DFT results

HSE gives YRu in Pm-3m a bulk modulus B0 of 121 GPa.

r²SCAN gives V2CrFe in Fm-3m a bulk modulus B0 of 113 GPa.

r²SCAN gives Mg2VO3(PO4) in Cm a bulk modulus B0 of 114 GPa.

r²SCAN gives Pt2In2Ga in Immm a bulk modulus B0 of 131 GPa.

r²SCAN predicts that Eu2Pt2O7 in Fd-3m has a bulk modulus B0 of 195 GPa.

r2SCAN+rVV10 predicts that Sc2TiN3 in I4/mmm has a bulk modulus B0 of 239 GPa.

r²SCAN gives SrP in P-62m a bulk modulus B0 of 48 GPa.

r²SCAN predicts that Mo2AlB2 in P4/mbm has a bulk modulus B0 of 277 GPa.